First-principles data

formula & space group & method & remark & result \\
\hline
NaCaMgPt2 & Imm2, No. 44 & r2SCAN & - & conventional cell volume 211.4 Å³; number of formula units Z 2 \\
beta-cobalt & - & PBE & doubtful & unit cell volume (4 atoms) 41.03 Å³; volume per atom 10.26 Å³ \\
Fe3PtNi2 & Cmmm, No. 65 & SevenNet-l3i5 (machine-learned potential) & - & conventional cell volume (Z = 2) 146.7 Å³ \\
SrMn3O6 & R3, No. 146 & r2SCAN & - & conventional cell volume (hexagonal axes, 30 atoms) 331.5 Å³ \\